First-principles data

When ZnCoAs2O7 (No. 14) is calculated with r2SCAN+U, the electron effective mass at 4° from the normal to the ab plane is 0.35 m_e, the electron effective mass in a direction tilted 4 degrees from the a axis is 0.36 m_e and the electron effective mass along b is 0.40 m_e.

When Al2BAs2Sb (No. 44) is calculated with revTPSS, the average volume per atom is 21.4 A^3/atom.

When SrNbRuAs2 (I-4m2) is calculated with r²SCAN, the principal component of the electric field gradient at the strontium site is -3.61 ×10²¹ V/m², the asymmetry parameter η of the Sr EFG tensor is 0.00, the Sr quadrupolar coupling magnitude is 26.6 MHz, the highest nuclear quadrupole resonance frequency of strontium is 4.43 MHz, the principal component of the electric field gradient at the niobium site is 8.28 ×10²¹ V/m² and the asymmetry parameter η of the Nb EFG tensor is 0.00.

We ran r2SCAN+rVV10 on TlGaSe2 (thallium gallium diselenide) (No. 119) and found that its E_f is -0.63 eV/atom.

When a substitutional fluorine impurity at the sulfur site (FS) in Cu2ZnIn2S5 (No. 8) (Wyckoff site 2a, (x, y, z) = (0.5, 0, 0.77), atomic chemical potentials minimizing the defect formation energy) is calculated with r2SCAN with HSE06 band edges, the defect formation energy with E_F halfway between the VBM and CBM is 0.89 eV.

We ran r2SCAN+rVV10 with HSE06 band edges on a tetragonal In(001)/tetragonal MgSb2O6(100) stack (remark: this method failed a lab check: a barrier's change between two metals on one substrate) and found that its E_c − E_F at the interface is 0.0736 eV and its E_F − E_v at the interface is 3.20 eV.

When Ba2ZnAl7 (No. 115) is calculated with WC (remark: doubtful), the density of states within about 0.2 eV of the Fermi energy is 0.331 states/eV per atom.

When NiAu3Zn6 (P21/m) is calculated with r²SCAN, the plasma frequency ω_p is 6.49 eV, the RMS Fermi velocity is 9.03 ×10⁵ m/s, the ρ·λ is 11.1 ×10⁻¹⁶ Ω m², the lowest plasma frequency ω_p is 5.24 eV, the maximum plasma frequency is 7.52 eV and the resistivity × MFP along the best axis is 8.46 ×10⁻¹⁶ Ω m².

When CaLaAlO4 (No. 107) is calculated with HSE06, the calculated minimum vertical gap between the valence and conduction bands is 4.93 eV and the calculated E_g^SOC is 4.48 eV.

We ran PBEsol on LaCdPb (No. 186) and found that its average volume per atom is 27.7 A^3/atom.

When Sn3I4Br2 (No. 164) is calculated with HSE06, the calculated minimum vertical gap between the valence and conduction bands is 2.29 eV, the calculated E_g^SOC is 2.10 eV and the calculated minimum direct band gap with spin-orbit coupling is 2.10 eV.

We ran r2SCAN shifted to the HSE06 gap on Cs2Rb3OsO6 (No. 12) and found that its refractive index n (λ → ∞) is 2.24, its high-frequency dielectric constant ε_∞ is 5.00, its n(589 nm) is 1.87, its long-wavelength birefringence is 0.162, its refractive-index anisotropy at 589 nm is 0.292 and its direct absorption onset at α = 1 μm⁻¹ is 1.35 eV.